CoO5S [No. 15]
functional: r2SCAN+U
mean Bader basin volume (Co): 7.2 Å³
mean Bader basin volume (S): 3.4 Å³
mean Bader basin volume (O): 13.8 Å³

Pt2CuGe [P4/mmm]
functional: DFT (r2SCAN)
mean Bader basin volume (Pt): 17.2 Å³
mean Bader basin volume (Cu): 10.1 Å³
mean Bader basin volume (Ge): 12.3 Å³